First-principles data

Calculations on Th2Co2Sn (Immm) with r²SCAN yield a calculated band gap of 0.00 eV. With GGA-PBEsol, we obtain for tetragonal ordered Sn0.5Ge0.5Se2 (I-4, tetragonal) a formation energy of -0.24 eV/atom. With VASP (HSE06 on PBE+U geometries), we obtain for Al8Ga28N36 doped with strontium a level above the valence edge of 1.180 eV, a barrier to hole capture of 0.235 eV, a DLTS peak temperature of 563 K and a luminescence energy of 2.01 eV. Calculations on cubic IrCu3Al4 (Im-3m, cubic) with r²SCAN yield a volume of 13.1 Å³/atom. With PET-OMat-S (machine-learned potential), we obtain for tetragonal TiMo3 (P4/mmm, tetragonal) a shear modulus (Hill average) of 49.48 GPa, a Young's modulus (Hill average) of 137.6 GPa, an elastic constant C11 of 272.8 GPa, an elastic constant C12 of 202.2 GPa, an elastic constant C13 of 151.1 GPa and an elastic constant C33 of 333.4 GPa. With LDA, we obtain for tetragonal SbAl (I4_1/amd, tetragonal) a density of states within about 0.2 eV of the Fermi level of 0.506 states/eV per atom and a mean Fermi velocity of 10.57 10⁵ m/s. Calculations on a Cl-for-S substitution (next to 3 Ta) in hexagonal TaWS4 (P-6m2, hexagonal) (6.25% Cl) with PBE+D3(BJ) yield a lattice constant a of 3.224 Å, a lattice constant c of 12.10 Å, a mean distance from the doped site to its 3 nearest neighbours of 2.538 Å and a change in volume per atom of 0.324 %. Calculations on monoclinic V3OBr6 (C2/m, monoclinic) with r2SCAN+rVV10 yield a magnetic moment of 0.00 μB/atom. Calculations on triclinic ordered Sc0.8Al0.1In0.1N (P-1, triclinic) with r²SCAN yield a hole mass (harmonic mean over directions) of 0.485 m_e. Calculations on cotunnite-type SnCl2 with r²SCAN yield a density of 3.77 g/cm³, an energy above competing phases of -206 meV/atom and a cohesive energy of 3.09 eV/atom. In the lab, it shows a density of 3.9 g/cm³ (orthorhombic) and a cohesive energy of 870.6 kJ/mol (atomisation enthalpy at 298 K). With r²SCAN, we obtain for tetragonal Zr4NiSi (P4/mcc, tetragonal) a volume of 19.0 Å³/atom. Calculations on hexagonal SrGa2 (P6/mmm, hexagonal) with optB88-vdW yield a density of states within about 0.2 eV of the Fermi level of 0.435 states/eV per atom and a mean Fermi velocity of 5.315 10⁵ m/s.